Simulation summary

TiSe2 in P63mc (-3% biaxial strain in the (0001) plane) was studied in PBEsol+DMFT, where its coefficient of the T-linear term in the electronic heat capacity equals 2.877 mJ/(mol K²).